SevenNet-0 (machine-learned potential) gives orthorhombic scandium iron carbide (ScFeC2) (Amm2) a G_VRH of 46.63 GPa, an E_Hill of 126.7 GPa, a polycrystalline Poisson's ratio ν (Hill average) of 0.358, a longitudinal wave speed c_L in a polycrystal of 6.641 km/s, a polycrystalline shear wave velocity of 3.124 km/s and a Debye temperature Θ_D from the average sound velocity of 472.9 K.
hybrid DFT (HSE06) predicts that a-Si0.62Al0.38O1.81 (remark: a learned potential made the glass) has a calculated band gap including tail states of 5.977 eV.